{"formula": "MgCdSn2P4", "sg": "#82", "case": "hole transport", "xc": "r2SCAN with spin–orbit coupling", "900 K Seebeck coefficient when doped to 1e+18 carriers per cubic centimeter [uV/K]": 712, "900 K Seebeck coefficient when doped to 1e+19 carriers per cubic centimeter [uV/K]": 515, "900 K Seebeck coefficient when doped to 1e+20 carriers per cubic centimeter [uV/K]": 320, "900 K Seebeck coefficient when doped to 1e+21 carriers per cubic centimeter [uV/K]": 142}
{"formula": "Ba2LaAg5S6", "sg": "#12", "case": "hole transport", "xc": "r2SCAN with spin–orbit coupling", "900 K Seebeck coefficient when doped to 1e+18 carriers per cubic centimeter [uV/K]": 705, "900 K Seebeck coefficient when doped to 1e+19 carriers per cubic centimeter [uV/K]": 507, "900 K Seebeck coefficient when doped to 1e+20 carriers per cubic centimeter [uV/K]": 313, "900 K Seebeck coefficient when doped to 1e+21 carriers per cubic centimeter [uV/K]": 146}
{"formula": "Cd4Te3Se", "sg": "#25", "case": "hole transport", "xc": "r2SCAN with spin–orbit coupling", "remark": "The undoped crystal's own electrons and holes change the coefficient by 10 μV/K or more up to 10¹⁸ per cm³ at 900 K, and the second set's often at heavier doping and lower temperature too. Those values hang on the gap, and on giving electrons and holes the same relaxation time. r2SCAN usually makes a gap too narrow. HSE06 gives these bands a gap of 1.16 eV", "900 K Seebeck coefficient when doped to 1e+18 carriers per cubic centimeter [uV/K]": 545, "900 K Seebeck coefficient when doped to 1e+19 carriers per cubic centimeter [uV/K]": 432, "900 K Seebeck coefficient when doped to 1e+20 carriers per cubic centimeter [uV/K]": 244, "900 K Seebeck coefficient when doped to 1e+21 carriers per cubic centimeter [uV/K]": 89}
{"formula": "HgZn2S3", "sg": "#43", "case": "hole transport", "xc": "HSE06 with spin–orbit coupling", "900 K Seebeck coefficient when doped to 1e+18 carriers per cubic centimeter [uV/K]": 721, "900 K Seebeck coefficient when doped to 1e+19 carriers per cubic centimeter [uV/K]": 522, "900 K Seebeck coefficient when doped to 1e+20 carriers per cubic centimeter [uV/K]": 326, "900 K Seebeck coefficient when doped to 1e+21 carriers per cubic centimeter [uV/K]": 145}
{"formula": "Sr2NBr", "sg": "#166", "case": "hole transport", "xc": "r2SCAN with spin–orbit coupling", "remark": "The holes are so heavy that they may hop rather than move in bands, which the calculation assumes", "900 K Seebeck coefficient when doped to 1e+18 carriers per cubic centimeter [uV/K]": 956, "900 K Seebeck coefficient when doped to 1e+19 carriers per cubic centimeter [uV/K]": 758, "900 K Seebeck coefficient when doped to 1e+20 carriers per cubic centimeter [uV/K]": 559, "900 K Seebeck coefficient when doped to 1e+21 carriers per cubic centimeter [uV/K]": 360}
{"formula": "Na3PaF8", "sg": "#139", "case": "hole transport", "xc": "r2SCAN with spin–orbit coupling", "900 K Seebeck coefficient when doped to 1e+18 carriers per cubic centimeter [uV/K]": 874, "900 K Seebeck coefficient when doped to 1e+19 carriers per cubic centimeter [uV/K]": 675, "900 K Seebeck coefficient when doped to 1e+20 carriers per cubic centimeter [uV/K]": 477, "900 K Seebeck coefficient when doped to 1e+21 carriers per cubic centimeter [uV/K]": 282}
{"formula": "TaO2", "sg": "#61", "case": "hole transport", "xc": "r2SCAN with spin–orbit coupling", "remark": "The undoped crystal's own electrons and holes change the coefficient by 10 μV/K or more up to 10²¹ per cm³ at 300 K, up to 10²¹ at 600 K and up to 10²¹ at 900 K, and the second set's often at heavier doping and lower temperature too. Those values, of which some even have their sign reversed, hang on the overlap, and on giving electrons and holes the same relaxation time. r2SCAN can close a real gap", "900 K Seebeck coefficient when doped to 1e+18 carriers per cubic centimeter [uV/K]": -49, "900 K Seebeck coefficient when doped to 1e+19 carriers per cubic centimeter [uV/K]": -48, "900 K Seebeck coefficient when doped to 1e+20 carriers per cubic centimeter [uV/K]": -36, "900 K Seebeck coefficient when doped to 1e+21 carriers per cubic centimeter [uV/K]": 76}
{"formula": "ruarsite (RuAsS)", "sg": "#14", "case": "conduction-band electrons", "xc": "HSE06 with spin–orbit coupling", "900 K Seebeck coefficient when doped to 1e+18 carriers per cubic centimeter [uV/K]": -758, "900 K Seebeck coefficient when doped to 1e+19 carriers per cubic centimeter [uV/K]": -564, "900 K Seebeck coefficient when doped to 1e+20 carriers per cubic centimeter [uV/K]": -369, "900 K Seebeck coefficient when doped to 1e+21 carriers per cubic centimeter [uV/K]": -195}
{"formula": "Na3In(PO4)2", "sg": "C2/m", "case": "holes", "xc": "HSE06 with spin–orbit coupling", "900 K Seebeck coefficient when doped to 1e+18 carriers per cubic centimeter [uV/K]": 760, "900 K Seebeck coefficient when doped to 1e+19 carriers per cubic centimeter [uV/K]": 561, "900 K Seebeck coefficient when doped to 1e+20 carriers per cubic centimeter [uV/K]": 364, "900 K Seebeck coefficient when doped to 1e+21 carriers per cubic centimeter [uV/K]": 176}
{"formula": "Y2SnTe4", "sg": "#12", "case": "conduction-band electrons", "xc": "HSE06 with spin–orbit coupling", "900 K Seebeck coefficient when doped to 1e+18 carriers per cubic centimeter [uV/K]": -433, "900 K Seebeck coefficient when doped to 1e+19 carriers per cubic centimeter [uV/K]": -442, "900 K Seebeck coefficient when doped to 1e+20 carriers per cubic centimeter [uV/K]": -252, "900 K Seebeck coefficient when doped to 1e+21 carriers per cubic centimeter [uV/K]": -85}
{"formula": "Li2MgPb", "sg": "Fm-3m", "case": "electrons", "xc": "HSE06 with spin–orbit coupling", "900 K Seebeck coefficient when doped to 1e+18 carriers per cubic centimeter [uV/K]": 4, "900 K Seebeck coefficient when doped to 1e+19 carriers per cubic centimeter [uV/K]": 4, "900 K Seebeck coefficient when doped to 1e+20 carriers per cubic centimeter [uV/K]": 4, "900 K Seebeck coefficient when doped to 1e+21 carriers per cubic centimeter [uV/K]": 2}
{"formula": "Pb6Se5", "sg": "#12", "case": "hole transport", "xc": "HSE06 with spin–orbit coupling", "900 K Seebeck coefficient when doped to 1e+18 carriers per cubic centimeter [uV/K]": -10, "900 K Seebeck coefficient when doped to 1e+19 carriers per cubic centimeter [uV/K]": -9, "900 K Seebeck coefficient when doped to 1e+20 carriers per cubic centimeter [uV/K]": -1, "900 K Seebeck coefficient when doped to 1e+21 carriers per cubic centimeter [uV/K]": 40}
{"formula": "Sr3MoO6", "sg": "#14", "case": "hole transport", "xc": "r2SCAN with spin–orbit coupling", "remark": "The holes are so heavy that they may hop rather than move in bands, which the calculation assumes", "900 K Seebeck coefficient when doped to 1e+18 carriers per cubic centimeter [uV/K]": 842, "900 K Seebeck coefficient when doped to 1e+19 carriers per cubic centimeter [uV/K]": 644, "900 K Seebeck coefficient when doped to 1e+20 carriers per cubic centimeter [uV/K]": 445, "900 K Seebeck coefficient when doped to 1e+21 carriers per cubic centimeter [uV/K]": 246}
{"formula": "AgTaF6", "sg": "#148", "case": "conduction-band electrons", "xc": "HSE06 with spin–orbit coupling", "remark": "The electrons are so heavy that they may hop rather than move in bands, which the calculation assumes", "900 K Seebeck coefficient when doped to 1e+18 carriers per cubic centimeter [uV/K]": -847, "900 K Seebeck coefficient when doped to 1e+19 carriers per cubic centimeter [uV/K]": -649, "900 K Seebeck coefficient when doped to 1e+20 carriers per cubic centimeter [uV/K]": -450, "900 K Seebeck coefficient when doped to 1e+21 carriers per cubic centimeter [uV/K]": -250}
{"formula": "ZnVO3F", "sg": "#11", "case": "hole transport", "xc": "HSE06 with spin–orbit coupling", "900 K Seebeck coefficient when doped to 1e+18 carriers per cubic centimeter [uV/K]": 897, "900 K Seebeck coefficient when doped to 1e+19 carriers per cubic centimeter [uV/K]": 699, "900 K Seebeck coefficient when doped to 1e+20 carriers per cubic centimeter [uV/K]": 501, "900 K Seebeck coefficient when doped to 1e+21 carriers per cubic centimeter [uV/K]": 302}
{"formula": "Li2Sn(OH)6·2H2O", "sg": "P21/c", "case": "holes", "xc": "HSE06 with spin–orbit coupling", "remark": "The holes are so heavy that they may hop rather than move in bands, which the calculation assumes", "900 K Seebeck coefficient when doped to 1e+18 carriers per cubic centimeter [uV/K]": 914, "900 K Seebeck coefficient when doped to 1e+19 carriers per cubic centimeter [uV/K]": 716, "900 K Seebeck coefficient when doped to 1e+20 carriers per cubic centimeter [uV/K]": 518, "900 K Seebeck coefficient when doped to 1e+21 carriers per cubic centimeter [uV/K]": 320}
{"formula": "ZnTiN2", "sg": "I-42d", "case": "holes", "xc": "r2SCAN with spin–orbit coupling", "900 K Seebeck coefficient when doped to 1e+18 carriers per cubic centimeter [uV/K]": 800, "900 K Seebeck coefficient when doped to 1e+19 carriers per cubic centimeter [uV/K]": 602, "900 K Seebeck coefficient when doped to 1e+20 carriers per cubic centimeter [uV/K]": 405, "900 K Seebeck coefficient when doped to 1e+21 carriers per cubic centimeter [uV/K]": 216}
{"formula": "BaYAgTeSe2", "sg": "#63", "case": "hole transport", "xc": "r2SCAN with spin–orbit coupling", "900 K Seebeck coefficient when doped to 1e+18 carriers per cubic centimeter [uV/K]": 601, "900 K Seebeck coefficient when doped to 1e+19 carriers per cubic centimeter [uV/K]": 409, "900 K Seebeck coefficient when doped to 1e+20 carriers per cubic centimeter [uV/K]": 221, "900 K Seebeck coefficient when doped to 1e+21 carriers per cubic centimeter [uV/K]": 77}
{"formula": "Cs2KAl3F12", "sg": "#166", "case": "hole transport", "xc": "HSE06 with spin–orbit coupling", "remark": "The holes are so heavy that they may hop rather than move in bands, which the calculation assumes", "900 K Seebeck coefficient when doped to 1e+18 carriers per cubic centimeter [uV/K]": 926, "900 K Seebeck coefficient when doped to 1e+19 carriers per cubic centimeter [uV/K]": 727, "900 K Seebeck coefficient when doped to 1e+20 carriers per cubic centimeter [uV/K]": 529, "900 K Seebeck coefficient when doped to 1e+21 carriers per cubic centimeter [uV/K]": 330}
{"formula": "Zn2TaN3", "sg": "#36", "case": "conduction-band electrons", "xc": "HSE06 with spin–orbit coupling", "900 K Seebeck coefficient when doped to 1e+18 carriers per cubic centimeter [uV/K]": -649, "900 K Seebeck coefficient when doped to 1e+19 carriers per cubic centimeter [uV/K]": -452, "900 K Seebeck coefficient when doped to 1e+20 carriers per cubic centimeter [uV/K]": -263, "900 K Seebeck coefficient when doped to 1e+21 carriers per cubic centimeter [uV/K]": -125}
{"formula": "SrMg(SO4)2", "sg": "#148", "case": "conduction-band electrons", "xc": "HSE06 with spin–orbit coupling", "900 K Seebeck coefficient when doped to 1e+18 carriers per cubic centimeter [uV/K]": -542, "900 K Seebeck coefficient when doped to 1e+19 carriers per cubic centimeter [uV/K]": -345, "900 K Seebeck coefficient when doped to 1e+20 carriers per cubic centimeter [uV/K]": -163}